Simulation summary

According to band alignment in G0W0 (on r2SCAN's bands), a (110)-oriented O₆PbSi₂ surface [C2/c, #15] has a surface ionisation energy by G0W0 of 9.30 eV and a surface electron affinity by G0W0 at the most stable face of 5.22 eV.